| formula | symmetry | theory | remark | result |
|---|---|---|---|---|
| Pa2Sc2ZrPt5 | Cmcm | DFT-r2SCAN | - | magnetic moment per formula unit 0.00 μB |
| cubic Co4Fe8SiGe3 | P-43m | DFT-r2SCAN | another spin order may be lower | net moment per formula unit 23.29 μB |
| monoclinic intermetallic Hf4Mn2Fe5Co | C2/m | HISS | another spin order may be lower | magnetic moment per formula unit 15.16 μB |
| α-W2YbKO8 | - | AM05 | - | magnetic moment 1.00 μB/formula unit |
| Al3Ti2SbSiO13 | P3 | DFT-r2SCAN | - | magnetic moment per formula unit 0.00 μB |
| monoclinic cesium silver palladium telluride Cs2Ag2PdTe3 | P21/m | r2SCAN+rVV10 | - | magnetic moment 0.00 μB per formula unit |
| Tb2SbN | P4/nmm | r2SCAN+rVV10 | 4f moments left out | magnetic moment 0.00 μB/formula unit |
| tetragonal thorium cobalt silicide ThCoSi | I41md | DFT-PBEsol | - | total magnetic moment 0.00 μB per formula unit |
| monoclinic intermetallic RuCo | C2/m | DFT-PBEsol | another spin order may be lower | net moment per formula unit 0.97 μB |
| hexagonal Mo4P3Te2 | P63/mmc | r2SCAN+D4 | - | total magnetic moment 0.00 μB per formula unit |
| cubic Be4TeO7 | F-43m | DFT-HSE06 | - | total magnetic moment 0.00 μB per formula unit |
| Be10Se11 | C2/m | r2SCAN+rVV10 | - | total magnetic moment 0.00 μB per formula unit |